Formula & Space group & Method & Result \\
\hline
LaOsPO & P4/nmm, no. 129 & r2SCAN meta-GGA & cell volume 140.0 Å³; number of formula units Z 2 \\
MoAgNi₂ & I4/mmm, no. 139 & HSE06 hybrid DFT & cell volume (8 atoms) 104.9 Å³ \\
ordered PtSe₁.₈Te₀.₂ & Cm, no. 8 & rVV10 & cell volume 668.0 Å³; number of atoms in the cell 30 \\
La₄PAsBiSb & P2/m, no. 10 & MACE-MPA-0 (machine-learned potential) & cell volume 256.5 Å³; number of atoms in the cell 8 \\
V₃Rh₅ & Amm2, no. 38 & DFT (PBEsol) & cell volume (16 atoms) 211.3 Å³ \\
ScYN2 & P4/mmm & PET-MAD-S 1.6 (machine-learned potential) & cell volume (4 atoms) 52.58 Å³ \\
IrAg₂Zn₃ & Cmmm, no. 65 & r2SCAN meta-GGA & cell volume 356.4 Å³; number of atoms in the cell 24 \\
MgHg3Se3Te & Amm2 & DFT (PBEsol) & cell volume 475.6 Å³; number of atoms in the cell 16 \\
rutile SnO₂ & P4₂/mnm, no. 136 & r2SCAN meta-GGA & cell volume (Z = 2) 72.52 Å³; volume per atom 12.09 Å³ \\
CaZrNP & R3m & PET-OMAD-S (machine-learned potential) & cell volume (hexagonal axes) 196.5 Å³; number of formula units Z 3 \\
Al2S3 & C2/m & vdW-DF & cell volume (Z = 4) 478.8 Å³; volume per atom 23.94 Å³ \\
rock salt ScP & Fm3̄m, no. 225 & DFT (PBEsol) & cell volume 144.8 Å³; number of formula units Z 4 \\